Simulation summary

Tm<sub>2</sub>Te<sub>4</sub>SO<sub>14</sub> in #2; r²SCAN; per-atom electron population of the occupied S(3p) states 1.2; mean energy of the filled sulfur 3p states measured from the valence band edge -6.30 eV; per-atom electron population of the occupied O(2p) states 5.0; mean energy of the filled oxygen 2p states measured from the valence band edge -2.64 eV
HfMoZn4 in F-43m; r²SCAN; per-atom electron population of the occupied Hf(5d) states 3.7; centroid of the occupied Hf 5d PDOS (E<sub>F</sub> = 0) -1.71 eV; per-atom electron population of the occupied Mo(4d) states 5.8; centroid of the occupied Mo 4d PDOS (E<sub>F</sub> = 0) -1.23 eV; per-atom electron population of the occupied Zn(3d) states 9.9; centroid of the occupied Zn 3d PDOS (E<sub>F</sub> = 0) -7.37 eV
perovskite GaLuO<sub>3</sub> in #62; r²SCAN; per-atom electron population of the occupied Ga(4p) states 0.7; mean energy of the filled gallium 4p states measured from the valence band edge -3.38 eV; per-atom electron population of the occupied O(2p) states 4.9; mean energy of the filled oxygen 2p states measured from the valence band edge -1.83 eV
AuVTe4 in P2/m; r2SCAN+rVV10; per-atom electron population of the occupied Te(5p) states 4.3; centroid of the occupied Te 5p PDOS (E<sub>F</sub> = 0) -3.01 eV
AlY<sub>6</sub>S<sub>3</sub> in #11; r2SCAN+rVV10; per-atom electron population of the occupied Y(4d) states 2.1; centroid of the occupied Y 4d PDOS (E<sub>F</sub> = 0) -2.26 eV; per-atom electron population of the occupied Al(3p) states 2.5; centroid of the occupied Al 3p PDOS (E<sub>F</sub> = 0) -1.47 eV; per-atom electron population of the occupied S(3p) states 4.6; centroid of the occupied S 3p PDOS (E<sub>F</sub> = 0) -5.09 eV
In<sub>2</sub>Y in #141; r²SCAN; per-atom electron population of the occupied Y(4d) states 2.2; centroid of the occupied Y 4d PDOS (E<sub>F</sub> = 0) -1.74 eV; per-atom electron population of the occupied In(5s) states 1.1; centroid of the occupied In 5s PDOS (E<sub>F</sub> = 0) -5.35 eV; per-atom electron population of the occupied In(5p) states 2.0; centroid of the occupied In 5p PDOS (E<sub>F</sub> = 0) -2.50 eV
Cu<sub>3</sub>PdLa<sub>2</sub> in #25; r²SCAN; per-atom electron population of the occupied Cu(3d) states 9.7; centroid of the occupied Cu 3d PDOS (E<sub>F</sub> = 0) -3.10 eV
Na4LiCe3O8 in R-3m; r2SCAN+U; per-atom electron population of the occupied Ce(5d) states 1.4; centroid of the occupied Ce 5d PDOS (E<sub>F</sub> = 0) -4.40 eV; per-atom electron population of the occupied Ce(4f) states 0.9; centroid of the occupied Ce 4f PDOS (E<sub>F</sub> = 0) -2.12 eV; per-atom electron population of the occupied O(2p) states 4.9; centroid of the occupied O 2p PDOS (E<sub>F</sub> = 0) -3.63 eV
Ba3YbNb2O9 in P-3m1; r²SCAN; per-atom electron population of the occupied Nb(4d) states 2.6; centroid of the occupied Nb 4d PDOS (E<sub>F</sub> = 0) -6.46 eV; per-atom electron population of the occupied O(2p) states 5.0; centroid of the occupied O 2p PDOS (E<sub>F</sub> = 0) -5.17 eV
Co<sub>5</sub>NdP<sub>3</sub> in #62; r²SCAN; per-atom electron population of the occupied Nd(5d) states 2.6; centroid of the occupied Nd 5d PDOS (E<sub>F</sub> = 0) -3.45 eV; per-atom electron population of the occupied Co(3d) states 7.9; centroid of the occupied Co 3d PDOS (E<sub>F</sub> = 0) -2.08 eV; per-atom electron population of the occupied P(3p) states 3.7; centroid of the occupied P 3p PDOS (E<sub>F</sub> = 0) -5.09 eV
C<sub>10</sub>H<sub>10</sub>N<sub>4</sub>O<sub>2</sub> in #15; r2SCAN+rVV10; per-atom electron population of the occupied C(2p) states 2.6; mean energy of the filled carbon 2p states measured from the valence band edge -5.22 eV; per-atom electron population of the occupied H(1s) states 0.7; mean energy of the filled hydrogen 1s states measured from the valence band edge -5.73 eV; per-atom electron population of the occupied O(2p) states 4.6; mean energy of the filled oxygen 2p states measured from the valence band edge -3.71 eV
Al<sub>2</sub>Au<sub>4</sub>MgSc in #166; r²SCAN; per-atom electron population of the occupied Sc(3d) states 2.0; centroid of the occupied Sc 3d PDOS (E<sub>F</sub> = 0) -2.66 eV; per-atom electron population of the occupied Au(5d) states 9.7; centroid of the occupied Au 5d PDOS (E<sub>F</sub> = 0) -5.41 eV; per-atom electron population of the occupied Al(3p) states 2.8; centroid of the occupied Al 3p PDOS (E<sub>F</sub> = 0) -3.85 eV